hexagonal Ba$_{3}$Sr$_{3}$Sb$_{2}$N$_{2}$ [#194], praseodymium-for-strontium substitution (Pr$_{\mathrm{Sr}}$), in the growth that favours it most
functional: r2SCAN+rVV10 with HSE06 band edges
defect formation enthalpy with the Fermi energy at midgap: 0.44 eV

monoclinic MgICl [#11]
functional: r2SCAN+rVV10
distance between the nearest magnesium and chlorine atoms: 2.50 Å
distance between the nearest magnesium and iodine atoms: 2.88 Å

tetragonal MgMnPd [#123]
functional: r2SCAN
cell volume per atom: 16.3 Å^3/atom

cubic MgPt$_{7}$ [#225], iron-for-platinum substitution (Fe$_{\mathrm{Pt}}$) (next to 12 Pt), 3.57% Fe
functional: r2SCAN
density of states N(E) averaged over approximately E$_{F}$ ± 0.4 eV: 0.897 states/eV per atom
spin polarization near the Fermi level: 0.43 %
total spin moment m$_{s}$ of the cell: 5.852 μB
maximum local spin moment: 3.512 μB

rhombohedral scandium(III) selenide (Sc$_{2}$Se$_{3}$) [#148], at 600 K
functional: r2SCAN
cubic-to-harmonic force ratio in percent at classical thermal displacements: 26
four-phonon share of heat-carrying phonon scattering in per cent: 8
percent of lattice heat conduction due to interband phonon tunneling: 12

orthorhombic MnScGaS$_{4}$ [#62]
functional: r2SCAN
C$_{44}$: 35.5 GPa
C$_{55}$: 34.3 GPa
C$_{66}$: 31.6 GPa

ThCr2Si2-type BaCu$_{2}$S$_{2}$, +1.5% uniaxial strain along [110], other dimensions held
functional: r2SCAN
remark: doubtful: the differences between the cells may be largely numerical noise or rounding
lowest zone-centre optic mode frequency (negative when imaginary): 66.41 cm⁻¹

DyP [Fm-3m]
functional: r2SCAN
remark: metallic, and in good metals electrons carry most of the heat
ratio of bulk to shear moduli (K/G): 1.39
P-wave velocity V$_{P}$: 5.06 km/s
speed of sound (transverse waves): 3.07 km/s
Debye velocity: 3.39 km/s
T$_{Debye}$: 356 K
minimum lattice contribution to the thermal conductivity: 0.78 W m-1 K-1

trigonal K$_{2}$OsF$_{6}$ [#164]
functional: r2SCAN
atomisation energy per atom including spin-orbit effects: 4.16 eV per atom

InSnSe3 [R-3]
functional: HSE06+D3
absolute Raman efficiency of the dominant line above 50 cm⁻¹ at the HSE06 level: 7737.8 10⁻⁹ per cm and steradian
total Raman scattering efficiency above 50 cm⁻¹ (HSE06, LO modes excluded): 20727.0 10⁻⁹ per cm and steradian
fraction of the total integrated Raman intensity in the strongest peak (HSE06): 37 %
highest zone-centre vibrational wavenumber from HSE06, excluding the LO shift: 250 cm⁻¹

monoclinic Bi$_{2}$Se$_{3}$O$_{10}$ [#15], tellurium-for-selenium substitution (Te$_{\mathrm{Se}}$) (4-fold site), 1 in 6
functional: mBEEF
remark: doubtful: it includes the strain energy of another functional's geometry
substitution energy: -0.22 eV

Pt$_{2}$Si$_{3}$(0001) grown on RbSmS$_{2}$(10$\bar{1}$4)
functional: r2SCAN+rVV10
remark: this method failed a lab check: work of separation
work of separation: 0.92 J/m2

C16H13BrO2 [P21]
functional: HSE06
calculated lowest direct bandgap: 3.46 eV
calculated energy gap including spin-orbit interaction: 3.36 eV

L10 NiCu [#123]
functional: r2SCAN
maximum on-site magnetic moment: 0.37 μB
μ$_{0M}$: 0.19 T
magnitude of the spin polarisation of the Fermi-level density of states: 57 %
FM stabilisation energy against the most favourable competing order: 7 meV per magnetic atom

tetragonal MnPd$_{3}$Co$_{3}$Pt [#99], on the lattice of MnFe3Co3Pt
functional: TM
density of states N(E) averaged over approximately E$_{F}$ ± 0.2 eV: 0.878 states/eV per atom
spin polarization near the Fermi level: -39.70 %
maximum local spin moment: 3.236 μB

zinc-blende gallium bismuthide
functional: r2SCAN+rVV10
shear modulus μ: 24 GPa
elastic modulus (E): 61 GPa

hexagonal Sc$_{2}$Al(10$\bar{1}$3) surface [#194]
functional: r2SCAN
specific surface energy: 1.49 J/m2

TiAlN$_{2}$(001) [rock salt (100)] grown on Mo$_{2}$B(211)
functional: r2SCAN+rVV10
work of separation: 3.37 J/m2
minimum interfacial distance: 2.15 Å
contact potential difference V$_{CPD}$: -3.18 eV

triclinic MgGaAlTeSe$_{3}$ [#1], at 600 K
functional: r2SCAN+rVV10
frequency at 50% cumulative lattice thermal conductivity for 100 nm grains: 44 cm⁻¹
frequency at 90% cumulative lattice thermal conductivity for 100 nm grains: 94 cm⁻¹

tetragonal sodium thiophosphate [#114]
functional: r2SCANh
ΔH$_{f}$: -1.07 eV per atom

monoclinic lithium periodate (LiIO$_{4}$) [#14]
functional: r2SCAN
C$_{44}$: 15.3 GPa
C$_{55}$: 17.5 GPa
C$_{66}$: 16.9 GPa
C$_{15}$: -3.1 GPa
C$_{25}$: 1.7 GPa
C$_{35}$: -10.7 GPa

beta-Pb3(PO4)2 [R-3m]
functional: r2SCAN+rVV10
band gap pressure coefficient: 38.5 meV/GPa
calculated ∂E$_{g}$/∂(ln V): -3.25 eV
calculated V(∂E$_{g}$^dir/∂V): -3.57 eV
bulk modulus (K): 84.2 GPa
experiment: bulk modulus = 43.93 GPa (trigonal high-pressure phase, 298 K, fit to data at 1.8-6 GPa, extrapolated to zero pressure, compression)

orthorhombic Sr$_{2}$FeAlO$_{5}$ [#36]
functional: r2SCAN+U
largest sphere-integrated spin magnetic moment: 3.80 μB
E(best non-AM order) − E(best AM order): -9.8 meV per magnetic atom

orthorhombic Al$_{2}$In$_{2}$NPAs$_{2}$ [#39]
functional: PBEsol
ΔE relative to the Pmm2 configuration: -32.01 meV per atom

tetragonal LiTlPo [#129]
functional: r2SCAN shifted to the HSE06 gap + SOC
index of refraction at 589 nm for light polarized perpendicular to the c-axis: 3.97
RI at 589 nm (along c): 4.32

monoclinic SrCaMnGaO$_{5}$ [#5]
functional: r2SCAN+U and HSE06
remark: signs depend on the cell's orientation
piezo coefficient d34: -0.5 pC/N
piezo coefficient d36: -1.3 pC/N

Rh2AgCu3 [P4/mmm]
functional: r2SCAN
density: 10.48 g/cm³
average nearest-neighbour interatomic distance: 2.615 Å
cell length a: 2.712 Å
unit cell dimension c: 10.87 Å
average distance from the Cu site to its 14 nearest neighbors: 2.799 Å

triclinic C$_{11}$H$_{15}$CuCl$_{2}$N$_{2}$O$_{2}$ [#1]
functional: r2SCAN+D3(BJ)
ΔH$_{f}$: -0.26 eV per atom

ZrFe4Cu [F-43m]
functional: r2SCAN
lightness in the CIE L*a*b* color space: 81
redness (a*): -2
b* (CIELAB color): 7
CIELAB chroma C*: 7

tetragonal CZTS (Cu$_{2}$ZnSnS$_{4}$) [#82], -3.6% uniaxial strain along [110]
functional: vdW-DF2
E$_{strain}$: 6.502 meV per atom
stress along the uniaxial loading direction (positive for tension): -2.549 GPa

Ba2Co2ClF7 [P21/m]
functional: r2SCAN+U
zz component of the Cl electric-field-gradient tensor in its principal axis system: 9.14 ×10²¹ V/m²
asymmetry parameter of the electric field gradient at Cl: 0.25
Cl quadrupolar coupling constant C$_{Q}$ (absolute value): 18.1 MHz
highest pure quadrupole resonance frequency of chlorine: 9.12 MHz

orthorhombic Cs$_{2}$KTiBr$_{6}$ [#71]
functional: r2SCAN+U+rVV10
energy above hull (E$_{hull}$): 17 meV per atom
density: 3.86 g/cm³